Q: What does DFT-r2SCAN give for bixbyite Al2O3 (No. 206)?
A: The mean Bader basin volume V_Bader of Al is 3.3 Å³ and the mean Bader basin volume V_Bader of O is 12.4 Å³.

Task: estimate the r2SCAN+U result for Ba3Cr2O8 (No. 5).
Answer: magnetic moment on the chromium atom 0.77 μB

Q: What does HSE06+SOC give for holes in pyrite-type NiP2?
A: The peak thermoelectric power factor per relaxation time at 300 K for a thermopower magnitude of 100 μV/K or more is 22 ×10¹⁰ W/(m K² s) and the peak thermoelectric power factor per relaxation time at 600 K for a thermopower magnitude of 100 μV/K or more is 85 ×10¹⁰ W/(m K² s).

Task: estimate the DFT-r2SCAN result for RhSbSe (No. 29).
Answer: C11 250 GPa, C12 58.0 GPa, C13 59.3 GPa, C22 253 GPa, C23 56.8 GPa and C33 252 GPa